Simulation summary

SnSi$_{2}$ in #141 was studied in DFT-PBEsol, where its volume of the unit cell (12 atoms) equals 292.2 Å³ and its volume per atom equals 24.35 Å³.